First-principles data

* LaYSi2 in Amm2: GGA-PBEsol near-Fermi-level density of states (DOS, window half-width ≈ 0.4 eV) 0.647 states/eV per atom, G_Hill 54.25 GPa, VRH Young's modulus 132.8 GPa, maximum phonon frequency at Γ (simulation cell) 350.1 cm⁻¹, enthalpy of mixing ΔH_mix from the Cmcm end members LaSi and YSi 36.79 meV atom⁻¹, Poisson's ratio νH in the Hill approximation 0.224
* Y2PTe in #160, La(Y) defect (3-fold site), site fraction 1/14: HSE near-Fermi-level density of states (DOS, window half-width ≈ 0.4 eV) 0.381 states/eV per atom
* titanium molybdenum aluminum nitride TiMoAlN in #164: HSE near-Fermi-level density of states (DOS, window half-width ≈ 0.4 eV) 0.444 states/eV per atom
* TaSi2 (tantalum disilicide) in #153, Cu(Si) defect, site fraction 1/18: WC near-Fermi-level density of states (DOS, window half-width ≈ 0.4 eV) 0.272 states/eV per atom
* In3GaN2As2 in #35: r²SCAN near-Fermi-level density of states (DOS, window half-width ≈ 0.4 eV) 0.125 states/eV per atom
* quaternary Heusler CrFeCoGa in #216, Mo(Cr) defect, site fraction 1/8: r²SCAN (remark: doubtful) near-Fermi-level density of states (DOS, window half-width ≈ 0.4 eV) 0.463 states/eV per atom, spin polarization ratio near the Fermi energy 59.42 %, cell spin magnetic moment 15.81 μB, largest local magnetic moment (spin contribution) 2.683 μB
* intermetallic Ga2Al in #123: PBEsol+D3(BJ) near-Fermi-level density of states (DOS, window half-width ≈ 0.4 eV) 0.392 states/eV per atom
* SnTe (stannous telluride) in #194: LAK near-Fermi-level density of states (DOS, window half-width ≈ 0.4 eV) 0.176 states/eV per atom